Computed values

La4MgGa3 [P4/mmm] by r²SCAN -> occupation n_4p per Ga atom 2.0, DOS-weighted average of E − E_F over occupied Ga 4p states -1.37 eV
tetragonal La₂Ni₂O₅ [P4₂/m], T = 600 K by r2SCAN+U -> third- to second-order force ratio F_3/F_2 in percent at classical thermal displacements 21, percentage contribution of four-phonon processes to the scattering of heat-carrying phonons 7, percent of lattice heat conduction due to interband phonon tunneling 9
CrSCl, 2D form by DFT-LDA (remark: doubtful) -> VBM depth below vacuum 6.33 eV
tetragonal HgAl₂SnS₆ (001) [P-4] by r2SCAN+rVV10 -> VBM depth below vacuum 6.42 eV